According to LDA, orthorhombic TiSi3C4 (space group Pmm2) (ε_biax = -0.5% in the (001) plane) has an elastic strain energy of 0.592 meV/atom and a mean in-plane stress (negative in compression) of -1.783 GPa. According to r²SCAN + spin-orbit coupling, orthorhombic AuAsS (space group Pca2_1) (remark: The undoped crystal's own electrons and holes change the coefficient by 10 μV/K or more up to 10¹⁸ per cm³ at 600 K and up to 10¹⁹ at 900 K, and the second set's often at heavier doping and lower temperature too. Those values hang on the gap, and on giving electrons and holes the same relaxation time. r2SCAN usually makes a gap too narrow. HSE06 gives these bands a gap of 0.84 eV) has an intrinsic carrier concentration at 300 K of 9.7e+14 per cm³, an intrinsic carrier concentration at 600 K of 5e+17 per cm³ and an intrinsic carrier concentration at 900 K of 5.8e+18 per cm³. According to AM05, orthorhombic ZrTi3N4O2 (space group Amm2) (remark: doubtful) has an electron effective mass m* of 0.28 m₀. According to r2SCAN, triclinic Au5In2Ga (space group P1) has an optical reflectivity R at 450 nm of 74 %, an optical reflectivity R at 550 nm of 75 %, an optical reflectivity R at 633 nm of 77 % and an optical reflectivity R at 650 nm of 76 %. At the r2SCAN level, hexagonal RbMg(CO3)F (space group P-62m) shows a position of the strongest infrared absorption band of 1473 cm-1, an integrated intensity of the strongest infrared absorption band of 2215 km/mol, a sum of infrared (IR) band intensities of 3797 km/mol and a highest longitudinal-optic (LO) polar mode frequency of 1582 cm-1. According to r2SCAN, monoclinic CuScS2 (space group P2/m) has an electron effective mass m* of 0.54 m₀. At the r2SCAN level, tetragonal BaY2ZnS5 (space group I4/mcm) shows a hull distance of 83 meV/atom, an E_coh per atom of 5.02 eV per atom and a ρ of 4.48 g cm⁻³. At the r²SCAN+rVV10 level, triclinic Tl2HgReCl8 (space group P-1) shows a calculated lowest direct bandgap of 1.86 eV and a calculated E_gap with SO coupling of 1.62 eV.